DFT results

magnesium cadmium mercury telluride Mg$_3$Cd$_2$HgTe$_6$ (space group Cm), neutral Mg-on-Cd antisite defect (Mg$_{\mathrm{Cd}}$) (site 2 of 2), 36-site supercell by M06-2X → theoretical width of the largest electronic gap close to E$_F$ 4.260 eV, theoretical ε(lowest unoccupied) − ε(highest occupied) 4.260 eV
Zr$_3$N$_4$(100) covered by hexagonal MoS$_2$(0001) by r²SCAN+rVV10 with HSE06 band edges → valence band offset ΔE$_v$ (positive if lower in the substrate) -0.33 eV, conduction band offset ΔE$_c$ (positive if lower in the substrate) -0.84 eV
La4As3O4 (space group Amm2) by r²SCAN → elastic constant C$_{11}$ 138 GPa, elastic constant C$_{12}$ 40.5 GPa, elastic constant C$_{13}$ 43.5 GPa, elastic constant C$_{22}$ 149 GPa, elastic constant C$_{23}$ 51.5 GPa, elastic constant C$_{33}$ 104 GPa
molybdenum sulfide MoS$_2$ (space group P-6m2) by PBEsol+DMFT → maximum PM-phase persistent d-shell moment 0.048 Bohr magnetons, instantaneous d-shell moment (maximum over sites) 1.726 Bohr magnetons
scandium cobalt rhodium boride Sc$_2$CoRh$_5$B$_2$ (space group P4/mbm) by r²SCAN → Sc 3d contribution to N(E$_F$) in states per eV per Sc atom 0.27, Co 3d contribution to N(E$_F$) in states per eV per Co atom 0.85, Rh 4d contribution to N(E$_F$) in states per eV per Rh atom 0.53, B 2p contribution to N(E$_F$) in states per eV per B atom 0.19
tin vanadium bromide SnV$_3$Br$_8$ (space group R-3m) by r²SCAN+U+rVV10 → formation energy per atom -1.07 eV per atom
AgC$_4$N$_3$ (space group Ima2), two-dimensional (2D) nanosheet, 2 layers thick by rVV10 → cleavage energy E$_{cl}$ 0.32 J/m2
SrZr(PO$_4$)$_2$ (space group P-1), H interstitial (H$_{\mathrm{i}}$), in the growth environment that most promotes this defect by r²SCAN with HSE06 band edges → E$_{form}$ (E$_F$ at midgap) 1.00 eV
barium vanadium oxide BaV$_8$O$_{16}$ (space group P-1) by r²SCAN+U → net magnetic moment μ 0.40 μB/atom
Ca2HfSnO6 (space group P21/c), at 600 K by r²SCAN → phonon frequency below which 50% of the heat is carried 67 cm⁻¹, phonon frequency below which 90% of the heat is carried 258 cm⁻¹
SnIn$_2$GeN$_4$ (space group I-42m) by SevenNet-l3i5 (machine-learned potential) (remark: without LO-TO splitting) → maximum zone-center phonon frequency (no LO-TO splitting) 584 cm⁻¹
KZr(HPO4)(PO4) (space group P2/c), K vacancy, site 2e at 0 0.02 0.25, in the growth that favours it most by r²SCAN with HSE06 band edges (remark: further charges may be stable) → E$_f$(q = 0, E$_F$ = E$_{VBM}$) 1.42 eV, E$_f$(q = -1, E$_F$ = E$_{VBM}$) 3.17 eV